* C (Fd-3m), +2.4% uniaxial strain along [111], other dimensions held: AIREBO (force field) E(ε) − E(0) 13.76 meV atom⁻¹, uniaxial tensile stress (negative in compression) 31.48 GPa
* KInZrCl6 (P-31c): r²SCAN+rVV10 3p orbital population per Cl atom (occupied states) 5.5, normalized first moment of the occupied Cl 3p projected density of states about the VBM -2.76 eV
* amorphous lanthanum-hafnium-oxygen (18.2 at.% La, 18.2 at.% Hf and 63.6 at.% O), lanthanum-site yttrium (YLa), mean over sites: HSE06 hybrid DFT (remark: this method missed its lab check; a learned potential made the glass; only 2 of 6 sites gave a value) vertical transition level (-1 → 0) relative to the valence band maximum 3.52 eV, vertical charge transition level below the CBM, charge -1 to 0 1.77 eV
* InP, V migration by the interstitial mechanism, zinc-blende, charge +2, unpaired electrons: 3: RPA+ on HSE06's orbitals Em (3D) 0.93 eV
* Cs2Cu3CrF12 (R-3m): r²SCAN+U Cu NQCC (absolute value) 116 MHz, highest NQR transition frequency for Cu 58.1 MHz, main component Vzz of the EFG tensor at Cr 10.6 ×10²¹ V/m², EFG asymmetry parameter η at the Cr site 0.33, Cr NQCC (absolute value) 38.3 MHz, highest NQR transition frequency for Cr 19.5 MHz
* RbCO3 (C2/c): r2SCAN meta-GGA slope of Eg versus pressure 36.5 meV/GPa, computed band-gap deformation potential dE_g/d ln V -0.90 eV, computed dE_g^dir/d ln V -0.90 eV, bulk modulus −V(∂P/∂V) 24.6 GPa
* Eu3Ga2As4 (C2/c): r²SCAN+rVV10 N_5d(EF) of Eu in states/(eV·Eu atom) 0.078, N_4f(EF) of Eu in states/(eV·Eu atom) 0.067, N_4s(EF) of Ga in states/(eV·Ga atom) 0.024, N_4p(EF) of Ga in states/(eV·Ga atom) 0.012, N_4s(EF) of As in states/(eV·As atom) 0.002, N_4p(EF) of As in states/(eV·As atom) 0.020
* Ba3Al5 (P63/mmc): r2SCAN meta-GGA real permittivity ε′ at 633 nm 2.5, imaginary relative permittivity (2nk) at 633 nm 20